[optB88-vdW] MoReS4 [Cm]: unit cell volume = 218.9 Å³, number of formula units Z = 2
[HSE06] orthorhombic Cu₅Hg₂Al [Fmmm]: unit cell volume (Z = 4) = 464.0 Å³
[r2SCAN] NbCoB2 [Pnma]: unit cell volume = 153.4 Å³, number of formula units Z = 4
[r2SCAN] MoMnC [Pna21]: unit cell volume (Z = 4) = 140.0 Å³
[PBE] CsInSn2S6 [C2/m]: unit cell volume = 640.2 Å³, number of atoms in the cell = 20
[r2SCAN+U] monoclinic Cu₂NiF₈ [P2/c]: unit cell volume (Z = 4) = 472.1 Å³
[r2SCAN] orthorhombic Sc₃Ge₂ [Pmma]: unit cell volume = 1404 Å³, number of formula units Z = 14
[PBEsol] trigonal Ra₄Mg₄SbP₃H₄ [P3m1]: unit cell volume (Z = 1) = 366.9 Å³, volume per atom = 22.93 Å³
[PBEsol] MgSiAs2 [Pna21]: unit cell volume (Z = 4) = 375.9 Å³
[GFN1-xTB (tight binding)] In2Al3P4As [R3m]: unit cell volume (hexagonal axes) = 702.9 Å³, number of formula units Z = 3
[r2SCAN] monoclinic Ti₂Pt₆Cu₃Ag [Cm]: unit cell volume = 346.1 Å³, number of formula units Z = 2
[PET-OMAD-S (machine-learned potential)] In2Ga2AlSb5 [Imm2]: unit cell volume = 618.9 Å³, number of atoms in the cell = 20
[PBEsol] orthorhombic TaWRuNi₅ [Amm2]: unit cell volume = 194.0 Å³, number of atoms in the cell = 16
[r2SCAN+D4] triclinic C₆H₂B₂Cl₂O₄ [P1̄]: unit cell volume = 205.4 Å³, number of formula units Z = 1
[LDA] Ba2TiSbS6 [P-3m1]: unit cell volume = 232.1 Å³, number of atoms in the cell = 10
[HSE06] cubic NaBaTiBiO₆ [F4̄3m]: unit cell volume = 524.2 Å³, number of atoms in the cell = 40
[PBEsol] trigonal Cs₂AgIrCl₆ [P3̄m1]: unit cell volume = 291.0 Å³, number of formula units Z = 1
[PBEsol] hexagonal WN₂ [P6₄22]: unit cell volume = 187.5 Å³, number of formula units Z = 3
[WC] tetragonal Mg₂WCu₃ [P4/mmm]: unit cell volume = 85.92 Å³, number of formula units Z = 1, volume per atom = 14.32 Å³
[LAK] zinc-blende InP: unit cell volume = 213.3 Å³, number of atoms in the cell = 8, volume per atom = 26.66 Å³
[r2SCAN] orthorhombic ScSb₂ [Pnma]: unit cell volume = 296.0 Å³, number of atoms in the cell = 12
[AM05] cubic SnPb₃Se₄ [Pm3̄m]: unit cell volume = 225.6 Å³, number of atoms in the cell = 8
[r2SCAN+rVV10] monoclinic TaSbO₄ [Cc]: unit cell volume (24 atoms) = 323.3 Å³
[PBEsol] hexagonal Sc₂TiN₂O₂ [P6̄m2]: unit cell volume (7 atoms) = 81.38 Å³